## K (space group Im-3m)
DFT (PBEsol) results
remark: doubtful
volume of the unit cell: 141.5 Å³
number of atoms in the cell: 2
volume per atom: 70.74 Å³

## RhCu (space group R-3m)
DFT (PBE) results
volume of the unit cell (hexagonal axes, Z = 3): 79.36 Å³